GaAl4BP6 [P3m1] was studied in GFN1-xTB (tight binding), where its unit cell volume (Z = 1) equals 240.6 Å³.